Simulation summary

According to PBEsol, orthorhombic Ca2Cl3F (Pmn21) has a unit-cell volume of 248.4 Å³ and a number of formula units Z of 2.

According to MACE-MPA-0 (machine-learned potential), GeWO5 (I4mm) has a conventional cell volume (14 atoms) of 233.9 Å³.

At the HSE06+D3(BJ) level, trigonal Hf2Se3Te (P3m1) shows a cell volume (6 atoms) of 148.7 Å³.

According to PET-MAD-S 1.6 (machine-learned potential), rhombohedral K2LiAs (R3m) has a cell volume V (hexagonal axes, Z = 3) of 358.1 Å³ and a volume per atom of 29.84 Å³.

According to r2SCAN, rhombohedral ZnAlInTiO6 (R3) has a unit-cell volume (hexagonal axes) of 313.9 Å³ and a number of atoms in the cell of 30.

According to r2SCAN+SOC, Li2Cu (P4/mmm) has a unit-cell volume of 86.42 Å³ and a number of atoms in the cell of 6.

According to BEEF-vdW, rhombohedral Ga2Al2PAs3 (R3m) has a unit-cell volume (hexagonal axes) of 554.8 Å³, a number of formula units Z of 3 and a volume per atom of 23.12 Å³.

According to MACE-MPA-0 (machine-learned potential), Sr2IrRhO8 (C2) has a cell volume V of 370.7 Å³ and a number of formula units Z of 2.

According to PBEsol, scheelite LuVO4 has a unit-cell volume of 269.2 Å³ and a number of atoms in the cell of 24.

According to vdW-DF-C09, cubic CaLaAuGa (F-43m) has a unit-cell volume (Z = 4) of 391.1 Å³ and a volume per atom of 24.45 Å³.

At the rVV10 level, SiAsS (P-1) shows a cell volume of 142.4 Å³, a number of formula units Z of 2 and a volume per atom of 23.73 Å³.

At the vdW-DF2 level, PbCdSnS3 (P3m1) shows a unit cell volume of 159.2 Å³ and a number of formula units Z of 1.